Compound, Symmetry, Method, Result
rubidium lithium sulfate, P2₁/c, r2SCAN, shear modulus μ 14.2 GPa; Young modulus 37.5 GPa; transverse contraction ratio 0.32; crystal density 2.98 g/cm^3; incompressibility K 34.1 GPa; universal anisotropy index A^U 0.46
Fe2AgAl3, P4/mmm, r2SCAN, shear modulus μ 70.3 GPa; Young modulus 176 GPa; transverse contraction ratio 0.25; crystal density 6.20 g/cm^3; incompressibility K 116 GPa; universal anisotropy index A^U 0.70
Heusler Co₂FeGa, -, r2SCAN, shear modulus μ 105 GPa; Young modulus 269 GPa
silver chromium selenide AgCr₂Se₄, Fd3̄m, r2SCAN, shear modulus μ 15.7 GPa; Young modulus 43.8 GPa; transverse contraction ratio 0.40; crystal density 5.77 g/cm^3; incompressibility K 71.8 GPa; universal anisotropy index A^U 0.27
NiPtTeO6, P42nm, r2SCAN+U, shear modulus μ 81.0 GPa; Young modulus 216 GPa; transverse contraction ratio 0.33; crystal density 8.13 g/cm^3; incompressibility K 210 GPa; universal anisotropy index A^U 6.1
scandium telluride Sc₂Te, Pnma, r2SCAN, shear modulus μ 42.4 GPa; Young modulus 106 GPa; transverse contraction ratio 0.26; crystal density 5.08 g/cm^3; incompressibility K 72.4 GPa; universal anisotropy index A^U 0.43
C₁₆H₁₄Cl₂N₂O₂, P1̄, r2SCAN+rVV10, shear modulus μ 6.1 GPa; Young modulus 16.1 GPa; transverse contraction ratio 0.32; crystal density 1.62 g/cm^3; incompressibility K 12.9 GPa; universal anisotropy index A^U 13
Nb2V3Ga, R-3m, r2SCAN, shear modulus μ 69.2 GPa; Young modulus 185 GPa; transverse contraction ratio 0.33; crystal density 7.51 g/cm^3; incompressibility K 185 GPa; universal anisotropy index A^U 0.54
sodium cobalt silicide Na₂Co₁₂Si₇, P6̄, r2SCAN, shear modulus μ 75 GPa; Young modulus 194 GPa
intermetallic Y₂AgZn₁₆, R3m, r2SCAN, shear modulus μ 55 GPa; Young modulus 138 GPa
Ba₃Mn₂V₄O₁₄F₂, C2/m, r2SCAN+U, shear modulus μ 30.4 GPa; Young modulus 77.5 GPa; transverse contraction ratio 0.28; crystal density 4.49 g/cm^3; incompressibility K 54.9 GPa; universal anisotropy index A^U 0.74
intermetallic Mg₂PdGa₂, C2/m, r2SCAN, shear modulus μ 21.9 GPa; Young modulus 59.7 GPa; transverse contraction ratio 0.36; crystal density 5.36 g/cm^3; incompressibility K 71.7 GPa; universal anisotropy index A^U 1.1
intermetallic V₆InAl, Pm3̄, r2SCAN, shear modulus μ 51.9 GPa; Young modulus 136 GPa; transverse contraction ratio 0.31; crystal density 6.15 g/cm^3; incompressibility K 117 GPa; universal anisotropy index A^U 0.02
Hf3IrZn2, P-3m1, r2SCAN, shear modulus μ 32.6 GPa; Young modulus 91.4 GPa; transverse contraction ratio 0.40; crystal density 13.5 g/cm^3; incompressibility K 153 GPa; universal anisotropy index A^U 5.4
intermetallic Sc₂RuIn, P4/mmm, r2SCAN, shear modulus μ 54.9 GPa; Young modulus 139 GPa; transverse contraction ratio 0.27; crystal density 6.57 g/cm^3; incompressibility K 97.7 GPa; universal anisotropy index A^U 0.96
V2MoAl, P42/mmc, r2SCAN, shear modulus μ 66.7 GPa; Young modulus 179 GPa; transverse contraction ratio 0.34; crystal density 6.57 g/cm^3; incompressibility K 193 GPa; universal anisotropy index A^U 0.76
Nb₂GeSiSb₂, P4̄m2, r2SCAN, shear modulus μ 99.4 GPa; Young modulus 240 GPa; transverse contraction ratio 0.21; crystal density 7.85 g/cm^3; incompressibility K 137 GPa; universal anisotropy index A^U 0.08
Li2Ge2S5, Pmm2, r2SCAN+rVV10, shear modulus μ 13 GPa; Young modulus 35 GPa
intermetallic ScPtAl₂, Cmcm, r2SCAN, shear modulus μ 65 GPa; Young modulus 166 GPa
intermetallic UIrAl, P6̄2m, r2SCAN, shear modulus μ 56.7 GPa; Young modulus 151 GPa; transverse contraction ratio 0.33; crystal density 13.3 g/cm^3; incompressibility K 142 GPa; universal anisotropy index A^U 0.27
intermetallic TiNb₁₄Al, P4/mmm, r2SCAN, shear modulus μ 31.5 GPa; Young modulus 89.0 GPa; transverse contraction ratio 0.41; crystal density 8.00 g/cm^3; incompressibility K 166 GPa; universal anisotropy index A^U 1.1
calcium nickel cobalt nitride Ca₂NiCoN₂, P4₂/mnm, r2SCAN, shear modulus μ 56 GPa
Al₂Te₂Se, Imm2, r2SCAN+rVV10, shear modulus μ 18.9 GPa; Young modulus 46.9 GPa; transverse contraction ratio 0.24; crystal density 4.33 g/cm^3; incompressibility K 28.8 GPa; universal anisotropy index A^U 1.4
Ta4AlB10, P6/mmm, r2SCAN, shear modulus μ 174 GPa; Young modulus 431 GPa; transverse contraction ratio 0.24; crystal density 10.5 g/cm^3; incompressibility K 273 GPa; universal anisotropy index A^U 0.65